- Al<sub>2</sub>HfMgO<sub>6</sub> [R3, No. 146]: PBEsol volume of the conventional unit cell (hexagonal axes, Z = 3) 291.7 Å³
- θ-CuAl2 [I4/mcm]: LDA volume of the conventional unit cell 168.5 Å³, number of atoms in the cell 12
- AlAs<sub>2</sub>B<sub>3</sub>PSb [Cm, No. 8]: PBEsol volume of the conventional unit cell (32 atoms) 522.9 Å³, volume per atom 16.34 Å³
- BaO<sub>6</sub>PbTi<sub>2</sub> [P4mm, No. 99]: SevenNet-l3i5 (machine-learned potential) volume of the conventional unit cell 134.3 Å³, number of atoms in the cell 10